| Crystal | Space group | Case | Functional | Remark | Result |
|---|---|---|---|---|---|
| Ga7 In1 Sb8 | F-43m | - | r2SCAN+rVV10 | - | net magnetic moment 0.00 μB/atom |
| Ca2 Sc1 Se4 Y1 | P2/m | - | DFT (r2SCAN) | - | reflectance (450 nm) 10 %; reflectance (550 nm) 7 %; reflectance (633 nm) 18 %; reflectance (650 nm) 22 % |
| Pt2 Rh1 Zn6 | C2/m | - | DFT (r2SCAN) | - | elastic constant (C11) 227 GPa; elastic constant (C12) 139 GPa; elastic constant (C13) 88.8 GPa; elastic constant (C22) 218 GPa; elastic constant (C23) 106 GPa; elastic constant (C33) 214 GPa |
| Be1 Mn2 Si3 | P4/mmm | - | DFT (r2SCAN) | - | formation energy -0.23 eV/atom |
| Zr3CoIn | C2/m | - | DFT (r2SCAN) | - | mean Bader basin volume (Zr) 18.7 Å³; mean Bader basin volume (Co) 20.2 Å³; mean Bader basin volume (In) 25.8 Å³ |
| D019 Co3Pt | P63/mmc | - | DFT (r2SCAN) | metallic, and in good metals electrons carry most of the heat | bulk over shear modulus 2.37; longitudinal sound speed 5.28 km/s; transverse sound speed 2.74 km/s; mean sound speed 3.07 km/s; Debye temperature 399 K; minimum lattice thermal conductivity 1.1 W/(m K) |
| D022 niobium trialuminide | - | - | HSE06 + SOC | - | undoped conductivity over relaxation time (a, 300 K) 51 ×10¹⁸ per Ω m s; undoped conductivity over relaxation time (a, 600 K) 52 ×10¹⁸ per Ω m s; undoped conductivity over relaxation time (a, 900 K) 52 ×10¹⁸ per Ω m s; undoped conductivity over relaxation time (c, 300 K) 52 ×10¹⁸ per Ω m s; undoped conductivity over relaxation time (c, 600 K) 58 ×10¹⁸ per Ω m s; undoped conductivity over relaxation time (c, 900 K) 65 ×10¹⁸ per Ω m s |
| Hf1 Na3 Np3 S8 | R-3m | - | DFT (r2SCAN) | - | energy above hull 16 meV/atom; cohesive energy 5.00 eV/atom; density 5.43 g/cm³; formation energy with spin-orbit coupling -1.842 eV/atom |
| beta-V2O5 | P21/m | (001) surface | r2SCAN+rVV10 | - | surface energy 0.20 J/m2 |
| K2 O3 Sn2 | I2<sub>1</sub>3 | - | DFT (r2SCAN) | - | bulk modulus 27 GPa |
| C1 Ga2 V6 | Immm | - | DFT-PBEsol | without LO-TO splitting | highest zone-center phonon frequency 762 cm-1 |
| NaCl-type tin monoselenide | - | tin-site lithium, substitution level 1/16 | TM | doubtful: it includes the strain energy of another functional's geometry | substitution energy -1.21 eV |
| ZnBeO2 | I-42d | - | DFT (r2SCAN) | - | lattice thermal conductivity along a at 300 K by the Boltzmann equation in r2SCAN 28.08 W/(m K); lattice thermal conductivity along b at 300 K by the Boltzmann equation in r2SCAN 28.08 W/(m K); lattice thermal conductivity along c at 300 K by the Boltzmann equation in r2SCAN 23.42 W/(m K); free path beyond which half of the heat is carried at 300 K by the Boltzmann equation in r2SCAN 154.5 nm; mean lattice thermal conductivity with one isotope of each element at 300 K by the Boltzmann equation in r2SCAN 28.07 W/(m K); share of the heat-carrying phonons' scattering that is by four-phonon collisions at 300 K by the Boltzmann equation in r2SCAN 4.6 % |
| Al1 Cd1 Sb1 Te1 | R3m | aluminum vacancy defect | hybrid DFT (HSE06) | further charges may be stable | transition level above valence band (+1/-1) 0.71 eV; transition level below conduction band (+1/-1) 1.07 eV; transition level above valence band (-1/-2) 0.72 eV; transition level below conduction band (-1/-2) 1.06 eV; transition level above valence band (-2/-3) 1.14 eV; transition level below conduction band (-2/-3) 0.63 eV |
| Al2 Cs2 O9 P2 | P-1 | electron transport | r2SCAN + SOC | - | highest power factor over relaxation time (300 K) 2.8 ×10¹⁰ W/(m K² s); highest power factor over relaxation time (600 K) 7.9 ×10¹⁰ W/(m K² s); highest power factor over relaxation time (900 K) 14 ×10¹⁰ W/(m K² s) |
| As1 Pt1 Te4 | C2/m | - | r2SCAN+rVV10 | - | width of hyperbolic range 0.00 eV; mean interband ε2 from 800 to 2500 nm 50 |
| TaCo3 | I4/mmm | - | DFT (r2SCAN) | - | field gradient Vzz (Ta) -4.61 ×10²¹ V/m²; field gradient's asymmetry (Ta) 0.00; quadrupole coupling size (Ta) 353 MHz; highest NQR line (Ta) 75.7 MHz |
| Mg4 S2 Se1 Te1 | Amm2 | - | SevenNet-0+D3(BJ) (machine-learned potential) | - | lowest optical phonon at the zone centre (negative if imaginary) 46.62 cm⁻¹ |
| TaC(100) [Fm-3m]/SrO<sub>2</sub>(001) [I4/mmm] interface | - | - | r2SCAN+rVV10 | this method failed a lab check: work of separation | work of separation 1.40 J/m² |
| LaAlO<sub>3</sub> (LAO) | Cmcm | aluminum self-interstitial | hybrid DFT (HSE06) | - | transition level above valence band (+3/+1) 4.39 eV; transition level below conduction band (+3/+1) 1.69 eV |
| Cl8 Ga2 Sr1 | P2/c | - | r2SCAN+rVV10 | - | mean Bader charge (Sr) 1.65 e; mean Bader charge (Ga) 1.66 e; mean Bader charge (Cl) -0.62 e |
| TiN(100) [Fm-3m]/ZnWO<sub>4</sub>(010) [P2/c] interface | - | - | r2SCAN+rVV10 | - | shortest distance across 2.19 Å; interface dipole -1.14 eV |
| Ni4 Sc3 Si4 | Immm | - | DFT (r2SCAN) | - | nearest neighbours (Ni–Si) 2.23 Å; nearest neighbours (Sc–Si) 2.81 Å; nearest neighbours (Sc–Ni) 2.85 Å |
| Ga2 O8 P1 V1 | P-4 | superlattice with a 1 + 1 repeat | hybrid DFT (HSE06) | - | density 2.773 g/cm³; mean distance to the nearest neighbour 1.644 Å; lattice constant a 5.187 Å; lattice constant c 7.776 Å; mean distance from V to its 4 nearest neighbours 1.691 Å; mean distance from P to its 4 nearest neighbours 1.528 Å |